Computed values

Crystal & Symmetry & Theory & Remark & Result \\
\hline
monoclinic In3Te2S2 & C2/m & r²SCAN & - & total spin moment 0.00 μB per formula unit \\
ErPt3 & Pm-3m & r²SCAN & other calculations of this phase find no net moment & net magnetic moment 3.0 μB per formula unit \\
PbCd14Te16 & P-42m & r2SCAN+rVV10 & - & magnetic moment 0.00 μB per formula unit \\
Gd2NiRhB2N2 & P-4m2 & r²SCAN & - & magnetic moment per formula unit 0.00 μB \\
triclinic TiFe2O5 & P-1 & r²SCAN & - & net moment per formula unit 0.00 μB \\
triclinic MnNaO2 & P-1 & r2SCAN+rVV10 & - & net magnetic moment 0.00 μB per formula unit \\
tetragonal CrMn2Si & I4/mmm & DFT-LDA & doubtful; another spin order may be lower & magnetic moment 0.93 μB per formula unit \\
CsCl-type PdLu & - & BLYP & - & total magnetic moment per formula unit 0.00 μB \\
orthorhombic SnAu2SrSe4 & C2221 & r²SCAN & - & total spin moment 0.00 μB/formula unit \\
orthorhombic FeB & Cmcm & GGA-PBE & - & total spin moment 1.36 μB/formula unit \\
rhombohedral AgRuF6 & R-3 & HLE17 & other calculations of this phase find no net moment & total spin moment 3.00 μB/formula unit \\
HfCoVSi2 & I-4m2 & GGA-PBEsol & another spin order may be lower & total spin moment 1.75 μB/formula unit \\